Calculated properties

LAK gives AlInK2Sb2 in Cm, No. 8 a volume of the conventional unit cell of 431.1 Å³ and a number of formula units Z of 2. DFT-LDA predicts that marcasite FeTe2 in Pnnm has a volume of the conventional unit cell (Z = 2) of 120.1 Å³ and a volume per atom of 20.02 Å³. rSCAN gives delafossite AgInO2 in R-3m, No. 166 a volume of the conventional unit cell (hexagonal axes) of 177.1 Å³ and a number of atoms in the cell of 12. r2SCAN meta-GGA gives CsMo3S3 in P6_3/m, No. 176 a volume of the conventional unit cell of 339.8 Å³, a number of formula units Z of 2 and a volume per atom of 24.27 Å³. SevenNet-l3i5 (machine-learned potential) gives UMo4C4 in I4/m a volume of the conventional unit cell of 219.7 Å³ and a number of atoms in the cell of 18. HSE06 hybrid DFT gives ordered Hg0.5Cd0.5O in R-3m, No. 166 a volume of the conventional unit cell (hexagonal axes, 12 atoms) of 199.6 Å³. r2SCAN+rVV10 predicts that GaN4SbZn2 in Pna2_1, No. 33 has a volume of the conventional unit cell of 395.2 Å³, a number of formula units Z of 4 and a volume per atom of 12.35 Å³. HISS gives AlAs3In4N2 in R3m, No. 160 a volume of the conventional unit cell (hexagonal axes, 30 atoms) of 635.3 Å³ and a volume per atom of 21.18 Å³. r2SCAN+rVV10 gives Br2ClIn in C2, No. 5 a volume of the conventional unit cell of 471.8 Å³ and a number of atoms in the cell of 16. r2SCAN meta-GGA gives Cu2NbZn3 in P4/mmm, No. 123 a volume of the conventional unit cell of 81.42 Å³ and a number of formula units Z of 1. r2SCAN meta-GGA gives NaEuFeH6 in F-43m a volume of the conventional unit cell of 357.5 Å³, a number of formula units Z of 4 and a volume per atom of 9.930 Å³. B3LYP gives O4Sn2Zr in P4_2/mbc, No. 135 a volume of the conventional unit cell of 511.2 Å³, a number of formula units Z of 4 and a volume per atom of 18.26 Å³.